DFT results

We ran r²SCAN on rhombohedral silver niobium oxide in R3c and found that its calculated dE_g^dir/d ln V is 6.69 eV and its bulk modulus under hydrostatic loading is 146 GPa. When monoclinic AuSbS3 in P21/c is calculated with r2SCAN+rVV10, the calculated dE_g^dir/d ln V is 1.86 eV and the bulk modulus under hydrostatic loading is 16.6 GPa. When orthorhombic CsTbCdSe3 in Cmcm is calculated with r2SCAN+rVV10 (remark: 4f levels left out), the calculated dE_g^dir/d ln V is -1.01 eV and the bulk modulus under hydrostatic loading is 25.8 GPa.